According to PBE+D3, B11 TiAg has a unit-cell volume of 66.40 Å³, a number of atoms in the cell of 4 and a volume per atom of 16.60 Å³.
According to PBEsol, Ag$_2$CoAl$_3$ (space group #123) has a unit-cell volume (Z = 1) of 86.09 Å³.
According to PW91, GeSb$_2$S$_4$ (space group #119) has a unit-cell volume (14 atoms) of 336.0 Å³ and a volume per atom of 24.00 Å³.
According to MACE-MPA-0+D3(BJ) (machine-learned potential), CuAu-ordered copper indium sulfide has a unit-cell volume (4 atoms) of 84.45 Å³ and a volume per atom of 21.11 Å³.